| Crystal | Space group | Case | Method | Result |
|---|---|---|---|---|
| PaAg₂Cs₂Te₄ | C222 | - | r²SCAN+rVV10 | absolute value of the spin moment μ_S at the Pa site (SOC included) 0.80 μ_B |
| YCdGa | P63mc | at 4 GPa | HSE06 hybrid DFT | softest optical mode frequency at q = 0 (negative if unstable) 102.2 cm⁻¹ |